Simulation summary

PBEsol+DMFT run on Cr2Ti2CN (Imma, No. 74) finished: largest paramagnetic-state d-shell local moment at long times = 0.254 μ_B, highest instantaneous on-site magnetic moment of the d electrons = 1.961 μ_B, ratio of the quasiparticle effective mass to the band mass = 1.262
r²SCAN run on intermetallic Nb6CoRu5 (C2/m, No. 12) finished: average volume per atom = 15.6 Å^3/atom
r²SCAN + SOC run on Si2Te3S (Cm), electrons (remark: The undoped crystal's own electrons and holes change the coefficient by 10 μV/K or more up to 10¹⁸ per cm³ at 900 K, and the second set's often at heavier doping and lower temperature too. Those values hang on the gap, and on giving electrons and holes the same relaxation time. r2SCAN usually makes a gap too narrow. HSE06 gives these bands a gap of 1.38 eV) finished: (S²σ/τ)_max at room temperature = 3.2 ×10¹⁰ W/(m K² s), (S²σ/τ)_max at T = 600 K = 9.1 ×10¹⁰ W/(m K² s), (S²σ/τ)_max at T = 900 K = 17 ×10¹⁰ W/(m K² s)
r²SCAN run on intermetallic Ta6W (C2/m, No. 12) (remark: metallic, and in good metals electrons carry most of the heat) finished: Pugh's ductility index (B/G) = 2.97, compressional wave velocity = 4.27 km/s, sound velocity v_T (shear mode) = 2.06 km/s, mean sound speed = 2.32 km/s, θ_Debye = 265 K, lower limit of lattice thermal conductivity = 0.69 W/(m K)
r²SCAN with HSE06 band edges run on Li2CN2 (I4/mmm, No. 139), Cd dopant on a Li site, at the chemical potential limit most favorable to the defect finished: formation energy in the +1 charge state with the Fermi level at the valence band maximum = 0.24 eV, formation energy in the 0 charge state with the Fermi level at the valence band maximum = 3.54 eV, formation energy in the -1 charge state with the Fermi level at the valence band maximum = 6.39 eV
r²SCAN run on intermetallic Zr5Ru4Pd (P4/mmm, No. 123) finished: imaginary dielectric function ε_2 (interband only) at 0.5 eV = 67, imaginary dielectric function ε_2 (interband only) at 0.75 eV = 43, imaginary dielectric function ε_2 (interband only) at 1 eV = 44, imaginary dielectric function ε_2 (interband only) at 1.25 eV = 29, imaginary dielectric function ε_2 (interband only) at 1.5 eV = 22, imaginary dielectric function ε_2 (interband only) at 2 eV = 19
r²SCAN run on CsKNa2Li12Si4O16 (I4/m) finished: elastic modulus c11 = 117 GPa, elastic modulus c12 = 40.8 GPa, elastic modulus c13 = 50.5 GPa, elastic modulus c33 = 142 GPa, elastic modulus c44 = 46.2 GPa, elastic modulus c66 = 48.1 GPa
HSE run on FeNa2GeCl6 (P1, No. 1) finished: max abs(m) in Fe atomic spheres = 3.60 μ_B
r²SCAN+rVV10 with dielectric-dependent hybrid r²SCAN band edges run on P-4m2 InGaAs2(112) [zincblende (110)]/P-4m2 InGaP2(100) [zincblende (110)] stack, fit 3 (remark: not checked against measurements) finished: valence-band offset (film minus the substrate) = 0.51 eV, conduction-band offset (film minus the substrate) = -0.80 eV
HSE run on CrV5P6O24 (P1, No. 1) finished: calculated min. direct gap = 1.91 eV
LDA+U run on scandium zinc hafnium oxide (Sc2ZnHfO6) (R3, No. 146) finished: ε_s = 19.2
r²SCAN run on niobium iridium silicide (Nb2IrSi2) (C2/m, No. 12) finished: CIELAB lightness = 78, a* (CIELAB colour) = 1, b* value = 1, C* (CIELAB color) = 2
r²SCAN+U+rVV10 run on CrTiBr6 (P-31c) finished: ΔE_f = -1.21 eV per atom
r²SCAN+rVV10 run on Sn2SbCl7 (C2/c) finished: energy above the hull (EAH) = 64 meV atom⁻¹, cohesive energy = 3.00 eV per atom, density ρ = 3.48 g/cm³, formation energy per atom including spin-orbit coupling = -1.098 eV per atom
r²SCAN run on intermetallic NbIr3In2 (P4/mmm, No. 123) finished: ΔE_f = -0.32 eV per atom
PET-OMat-S (machine-learned potential) run on KAsO3 (R-3) finished: K_0 = 71 GPa